Computed values

| Compound | Space group | Case | Method | CBM exchange splitting (G0W0, HSE06 starting point) [eV] | VBM exchange splitting ΔEex (G₀W₀/HSE06) [eV] |
|---|---|---|---|---|---|
| Fe3O4 | Imma, orthorhombic | start: HSE06 | G0W0@HSE06 | 0.98 | 1.85 |